Calculated properties

Within r2SCAN, Pt2VGa in I4/mmm is found to have a volume of the conventional unit cell (8 atoms) of 117.0 Å³.
Within PBEsol, Hf4Co7Ge6 in Im-3m is found to have a volume of the conventional unit cell (34 atoms) of 467.2 Å³.
Within r2SCAN, CsZnCl3 in Immm is found to have a volume of the conventional unit cell of 646.0 Å³ and a number of formula units Z of 4.
Pd3Cu2In in Cmmm was studied in r2SCAN, where its volume of the conventional unit cell (24 atoms) equals 349.1 Å³ and its volume per atom equals 14.54 Å³.
Hf2MnFe in P4/mmm was studied in r2SCAN, where its volume of the conventional unit cell (4 atoms) equals 65.36 Å³.
Within PBEsol, Al3Ga3NP3As2 in Pm is found to have a volume of the conventional unit cell (Z = 1) of 230.3 Å³.
Within HSE06, Hf6P2As in P-62m is found to have a volume of the conventional unit cell of 164.5 Å³, a number of formula units Z of 1 and a volume per atom of 18.27 Å³.
Within r2SCAN, Ag6Re2O8TeSe in P21 is found to have a volume of the conventional unit cell of 710.3 Å³ and a number of atoms in the cell of 36.